Simulation summary

We ran r2SCAN + spin-orbit coupling on valence-band holes in MgK2B4N4H20 in #88 (remark: The holes are so heavy that they may hop rather than move in bands, which the calculation assumes) and found that its S (900 K, doping 1e+18 cm⁻³) is 816 uV/K, its S (900 K, doping 1e+19 cm⁻³) is 617 uV/K, its S (900 K, doping 1e+20 cm⁻³) is 419 uV/K and its S (900 K, doping 1e+21 cm⁻³) is 219 uV/K.
When CoRh2GeO6 in R3 is calculated with r2SCAN+U, the C11 is 369 GPa, the C12 is 173 GPa, the C13 is 169 GPa, the C33 is 297 GPa, the C44 is 114 GPa and the C14 is -10.7 GPa.
We ran PBE+D3 on ferroelectric NaNO2 (remark: the highest of several in any direction) and found that its long-wavelength LO phonon frequency ω_LO is 1333 cm^-1.
We ran r2SCAN on Sr7ZrB6O18 in #148 and found that its C15 is 3.3 GPa.